DFT results

Task: estimate the r2SCAN result for Ni2Cu2Al [I4/mmm] (+2% biaxial strain in the (001) plane).
Answer: relative change in the (001) interplanar spacing -3.196 %

Task: estimate the r2SCAN result for ditantalum silicide [I4/mcm] (-3% equibiaxial strain in (001)).
Answer: relative change in the (001) interplanar spacing 3.176 %